DFT results

crystal; space group; theory; remark; result
MnCo2S4; Fd-3m; r²SCAN; -; "max. phonon frequency 408 cm^-1; DOS-weighted average phonon frequency ω_av 267 cm^-1; θ_D (from mean phonon frequency) 512 K; largest phonon DOS gap 0 cm^-1; E_ZPE 49.6 meV per atom; c_v at 298 K 0.500 J/g·K"
MoCaO3; P21/c; r²SCAN+U; -; "max. phonon frequency 747 cm^-1; DOS-weighted average phonon frequency ω_av 339 cm^-1; θ_D (from mean phonon frequency) 650 K; largest phonon DOS gap 64 cm^-1; E_ZPE 63.0 meV per atom; c_v at 298 K 0.534 J/g·K"
Al2SrSe4; Cccm; r²SCAN+rVV10; -; "max. phonon frequency 448 cm^-1; DOS-weighted average phonon frequency ω_av 186 cm^-1; θ_D (from mean phonon frequency) 356 K; largest phonon DOS gap 80 cm^-1; E_ZPE 34.5 meV per atom; c_v at 298 K 0.350 J/g·K"
LiAsF6·H2O; Imma; r²SCAN; -; "max. phonon frequency 3751 cm^-1; highest zone-centre LO frequency 3751 cm^-1; DOS-weighted average phonon frequency ω_av 596 cm^-1; θ_D (from mean phonon frequency) 1144 K; largest phonon DOS gap 2015 cm^-1; E_ZPE 110.9 meV per atom"
Co10Ge3O16; R-3m; r²SCAN+U; -; "max. phonon frequency 746 cm^-1; DOS-weighted average phonon frequency ω_av 350 cm^-1; θ_D (from mean phonon frequency) 672 K; largest phonon DOS gap 22 cm^-1; E_ZPE 65.2 meV per atom; c_v at 298 K 0.528 J/g·K"
LaInF6; Fm-3m; r²SCAN; has imaginary modes; max. phonon frequency 590 cm^-1
ScF3; P6/mmm; r²SCAN; -; "max. phonon frequency 664 cm^-1; highest zone-centre LO frequency 664 cm^-1; DOS-weighted average phonon frequency ω_av 281 cm^-1; θ_D (from mean phonon frequency) 538 K; largest phonon DOS gap 114 cm^-1; E_ZPE 52.2 meV per atom"
Ba3Ga3NbSi2O14; P321; r²SCAN; -; "max. phonon frequency 1032 cm^-1; highest zone-centre LO frequency 1028 cm^-1; DOS-weighted average phonon frequency ω_av 385 cm^-1; θ_D (from mean phonon frequency) 739 K; largest phonon DOS gap 79 cm^-1; E_ZPE 71.6 meV per atom"
ThLiKSe3; Cmcm; r²SCAN+rVV10; -; "max. phonon frequency 424 cm^-1; highest zone-centre LO frequency 424 cm^-1; DOS-weighted average phonon frequency ω_av 156 cm^-1; θ_D (from mean phonon frequency) 299 K; largest phonon DOS gap 102 cm^-1; E_ZPE 29.0 meV per atom"
beta-K2SO4-type ZnCs2Cl4; -; r²SCAN+rVV10; -; "max. phonon frequency 318 cm^-1; highest zone-centre LO frequency 315 cm^-1; DOS-weighted average phonon frequency ω_av 120 cm^-1; θ_D (from mean phonon frequency) 231 K; largest phonon DOS gap 118 cm^-1; E_ZPE 22.4 meV per atom"
LiBH4·H2O; P21/c; r²SCAN+rVV10; -; "max. phonon frequency 3623 cm^-1; highest zone-centre LO frequency 3623 cm^-1; DOS-weighted average phonon frequency ω_av 1089 cm^-1; θ_D (from mean phonon frequency) 2089 K; largest phonon DOS gap 1079 cm^-1; E_ZPE 202.6 meV per atom"
BiPdHo; F-43m; r²SCAN; may be too low, without LO-TO splitting; max. phonon frequency 147 cm^-1